Computed values

## Cu2CdSnTeSe3 (Cm)
r²SCAN+rVV10 results
unit cell volume: 408.6 Å³
number of atoms in the cell: 16

## rock-salt PbS (Fm3̄m)
r²SCAN results
unit cell volume (Z = 4): 213.2 Å³
volume per atom: 26.65 Å³

## Cu₃HgMg₃O₈Sb (R3̄m)
r²SCAN+rVV10 results
unit cell volume (hexagonal axes, 48 atoms): 575.0 Å³

## LuIn2Ga2N5 (Immm)
r²SCAN results
unit cell volume (Z = 2): 231.8 Å³

## Cl₆MgPt (C2/m)
r²SCAN+rVV10 results
unit cell volume: 365.8 Å³
number of formula units Z: 2

## C₁₇H₁₈O₂ (P2₁)
r²SCAN+rVV10 results
unit cell volume (74 atoms): 662.3 Å³

## C₄Si₃Ti (Pmm2)
SevenNet-l3i5 (machine-learned potential) results
unit cell volume: 87.81 Å³
number of formula units Z: 1
volume per atom: 10.98 Å³

## 1T-NbTe₂ (P3̄m1)
DFT-LDA results
unit cell volume (3 atoms): 74.35 Å³

## SrAu2Al4 (Pnma)
r²SCAN results
unit cell volume: 559.2 Å³
number of formula units Z: 4

## BeHgMg₂S₃Te₃Zn₂ (P1)
optPBE-vdW results
unit cell volume (Z = 1): 309.5 Å³
volume per atom: 25.79 Å³

## BaMg4Ga2Pb (P4/mmm)
GGA-PBEsol results
unit cell volume (8 atoms): 204.9 Å³

## MgP₂Si (Pna2₁)
DFT-LDA results
unit cell volume (16 atoms): 329.2 Å³